First-principles data

zircon-type TiSiO4; G0W0+BSE; E_B of the lowest-lying direct exciton 0.464 eV; optical gap (lowest bright exciton) 4.590 eV; refractive index at λ = 589 nm from the Bethe–Salpeter equation 2.290
ZrSn5N8 [R-3m, #166]; PET-MAD-S 1.6+D3(BJ) (machine-learned potential); average volume per atom 13.1 Å^3/atom